* ordered In0.2Ga0.4Al0.4Sb [R3m, rhombohedral]: r2SCAN+D4+SOC (remark: doubtful: it includes the strain energy of another functional's geometry) enthalpy of formation -0.2 eV per atom
* ordered Ag2Te0.5Se0.5 [P21, monoclinic]: SCAN+rVV10 enthalpy of formation -0.1 eV per atom
* Sc2PdCu [P4/mmm, tetragonal]: DFT (PBEsol) enthalpy of formation -0.6 eV per atom
* Pt2Sb [Aea2, orthorhombic]: r2SCAN meta-GGA enthalpy of formation -0.3 eV per atom
* Ru2Pd3Sb5 [P21/m]: r2SCAN+rVV10 enthalpy of formation -0.3 eV per atom
* CsAuZnTe2 [Cmme, orthorhombic]: PET-OMAD-S (machine-learned potential) enthalpy of formation -0.5 eV per atom
* Al7N2P5 [R3m, rhombohedral]: optB88-vdW (remark: doubtful: it includes the strain energy of another functional's geometry) enthalpy of formation -0.8 eV per atom
* SrPb3S4 [Pm-3m]: r2SCAN meta-GGA enthalpy of formation -1.1 eV per atom
* KZr2O2N [P63/mmc]: r2SCAN meta-GGA enthalpy of formation -2.5 eV per atom
* RbCuS [I4/mmm, tetragonal], started as I4/mmm: MS-PBEl enthalpy of formation -0.7 eV per atom
* Sc2CrPt9 [P4/mmm, tetragonal]: r2SCAN meta-GGA enthalpy of formation -0.8 eV per atom
* marcasite-type RuP2 [Pnnm, orthorhombic]: r2SCAN meta-GGA enthalpy of formation -0.7 eV per atom